crystal; symmetry; method; remark; result
Ta5Ge3; I4/mcm; PET-OMat-S (machine-learned potential); -; "unit cell volume 537.8 Å³; number of atoms in the cell 32"
Ga2Ni2Sc3Lu; I4mm; DFT-PBEsol; -; "unit cell volume 276.6 Å³; number of formula units Z 2"
Li3CN5; Cmcm; DFT-r2SCAN; -; "cell volume V (36 atoms) 408.6 Å³; volume per atom 11.35 Å³"
marcasite FeS2; Pnnm; DFT-r2SCAN; -; "unit-cell volume 81.20 Å³; number of formula units Z 2"
zinc-blende BP; -; optB88-vdW; -; cell volume (Z = 4) 97.20 Å³
Cu3Ba4Si; Amm2; DFT-r2SCAN; -; "volume of the conventional unit cell 514.2 Å³; number of formula units Z 2"
MnFe2Al3; P4/mmm; DFT-r2SCAN; doubtful: it relaxed to a cell whose proportions differ from the given one's by over 8%; "unit cell volume 78.64 Å³; number of atoms in the cell 6"
K2RbH2F; I4/mmm; LAK; -; "volume of the unit cell 263.4 Å³; number of formula units Z 2"